Calculated properties

## monoclinic PdNi8Co2 [C2/m]
r²SCAN results
C46: -7.6 GPa

## triclinic V3Ba2F12 [P-1]
r²SCAN+U results
C45: -4.8 GPa
C46: 0.9 GPa
C56: -4.9 GPa

## monoclinic AlGaMgTe2Se2 [C2]
r²SCAN+rVV10 and r²SCAN results
C11: 74.3 GPa
C12: 31.2 GPa
C13: 14.6 GPa
C22: 47.5 GPa
C23: 30.0 GPa
C33: 56.8 GPa

## Ce2Ni5B4 [C2/m]
r²SCAN results
C44: 64.2 GPa
C55: 42.2 GPa
C66: 109 GPa
C15: 28.0 GPa
C25: -5.4 GPa
C35: 6.8 GPa

## Y6Bi3Sb2Te [C2/m]
r²SCAN+rVV10 results
C44: 66.6 GPa
C55: 33.3 GPa
C66: 29.6 GPa
C15: 16.7 GPa
C25: -9.2 GPa
C35: -7.5 GPa

## MgV5O12 [P1]
r²SCAN+U results
C44: 57.3 GPa
C55: 64.3 GPa
C66: 78.6 GPa
C14: -8.6 GPa
C15: 3.7 GPa
C16: 1.0 GPa

## orthorhombic VTiS2 [Pmma]
r²SCAN results
C44: 48.8 GPa
C55: 104 GPa
C66: 109 GPa

## orthorhombic PtCs2Sb2 [Cmcm]
r²SCAN+rVV10 results
C11: 25.8 GPa
C12: 14.3 GPa
C13: 5.7 GPa
C22: 31.7 GPa
C23: 19.9 GPa
C33: 37.7 GPa

## monoclinic Ga4GeS7 [Pc]
r²SCAN results
C11: 97.2 GPa
C12: 19.4 GPa
C13: 13.3 GPa
C22: 65.3 GPa
C23: 17.8 GPa
C33: 83.6 GPa

## Hf4CAs2N [P-3m1]
r²SCAN results
C11: 305 GPa
C12: 101 GPa
C13: 126 GPa
C33: 359 GPa
C44: 158 GPa
C14: 0.1 GPa

## CoAu2F8 [P21/c]
r²SCAN+U results
C44: 16.8 GPa
C55: 31.5 GPa
C66: 8.5 GPa
C15: -3.4 GPa
C25: -1.5 GPa
C35: 9.7 GPa

## monoclinic Cr2Al4Zn3O12 [C2/m]
r²SCAN+U results
C46: -25.7 GPa